Calculated properties

Crystal; Space group; Functional; Remark; Result
Sr2Ni3; P-3m1; r²SCAN; -; unit cell volume (Z = 1) 125.2 Å³
Mg3Mn4O7; Immm; r2SCAN+U; -; "unit cell volume 288.4 Å³; number of formula units Z 2"
WFe; Cmmm; PET-OMat-S (machine-learned potential); -; unit cell volume (Z = 2) 55.73 Å³
Sc16Ge7Si6; P2/m; r²SCAN; -; "unit cell volume (29 atoms) 575.7 Å³; volume per atom 19.85 Å³"
As3NdNi4; P4/mmm; r²SCAN; -; "unit cell volume 122.7 Å³; number of formula units Z 1; volume per atom 15.34 Å³"
BiMgO(PO4); P21/c; r²SCAN; -; "unit cell volume 404.2 Å³; number of atoms in the cell 32; volume per atom 12.63 Å³"
Al4Co3Pt; R3; r²SCAN; -; "unit cell volume (hexagonal axes) 305.1 Å³; number of atoms in the cell 24; volume per atom 12.71 Å³"
magnesium nitride; R-3c; HSE06; -; unit cell volume (hexagonal axes, 30 atoms) 357.1 Å³
NaLiTe2; P63/mmc; r²SCAN; -; "unit cell volume (8 atoms) 229.7 Å³; volume per atom 28.72 Å³"
Au3KNa2Sb2; R3m; PET-MAD-S 1.6 (machine-learned potential); -; unit cell volume (hexagonal axes, Z = 3) 669.0 Å³
HfN3Nb2; I4/mmm; PET-OMAD-S (machine-learned potential); -; "unit cell volume 130.5 Å³; number of atoms in the cell 12; volume per atom 10.87 Å³"
Sc3Ir2Cu; Cmmm; PBEsol; -; unit cell volume (12 atoms) 195.9 Å³
Fe2Zn; P-3m1; r²SCAN; -; "unit cell volume 36.18 Å³; number of formula units Z 1"
AsBiGaIn; R3m; PBE; -; "unit cell volume (hexagonal axes) 377.9 Å³; number of formula units Z 3"
CuGa5Se8; P-42m; PET-MAD-S 1.6 (machine-learned potential); -; "unit cell volume 335.8 Å³; number of atoms in the cell 14"
BiSb2Te3; P3m1; PBE+D3(BJ); -; "unit cell volume 383.7 Å³; number of atoms in the cell 12"
AuLiSe; P6_3/mmc; PBEsol; -; "unit cell volume 116.4 Å³; number of atoms in the cell 6"
InGa2Al3As6; P3m1; HSE06; doubtful: the cell isn't fully relaxed; unit cell volume (Z = 1) 283.8 Å³
Al5NbRhRu5; I-4m2; SevenNet-l3i5 (machine-learned potential); -; "unit cell volume 338.3 Å³; number of formula units Z 2"
CTe2Ti2; I4/mmm; r2SCAN+rVV10; -; "unit cell volume 225.9 Å³; number of formula units Z 2; volume per atom 22.59 Å³"
Rb2Mn(SO4)F3; P21/c; r2SCAN+U+rVV10; -; "unit cell volume 697.4 Å³; number of formula units Z 4"
L21 FeGaNi2; -; r²SCAN; -; "unit cell volume 185.9 Å³; number of atoms in the cell 16; volume per atom 11.62 Å³"
C15 Ir2Y; -; WC; -; "unit cell volume 422.6 Å³; number of formula units Z 8"
C3Nb4Tl2; P-3m1; r²SCAN; -; unit cell volume (Z = 1) 135.5 Å³
Ga4S2SeTe; Fmm2; PET-OMAD-S (machine-learned potential); -; "unit cell volume 724.7 Å³; number of formula units Z 4"
BaRhSi; P2_13; PBEsol; -; "unit cell volume 286.4 Å³; number of formula units Z 4; volume per atom 23.87 Å³"
NpO12Rb2W3; R-3m; r2SCAN+U; -; unit cell volume (hexagonal axes, 54 atoms) 881.3 Å³
NiPtSi; P6_3/mmc; PBEsol; -; "unit cell volume 74.37 Å³; number of atoms in the cell 6"
C2Cl3O2Pt2; P-1; r2SCAN+D4; -; "unit cell volume 364.5 Å³; number of atoms in the cell 18"
rock-salt titanium mononitride; -; PBEsol; -; "unit cell volume 74.41 Å³; number of atoms in the cell 8"
Co5W; P6_3/mmc; r²SCAN; -; "unit cell volume 268.3 Å³; number of atoms in the cell 24; volume per atom 11.18 Å³"
Pb3Se4; C2/m; r2SCAN+rVV10; -; unit cell volume (Z = 2) 414.6 Å³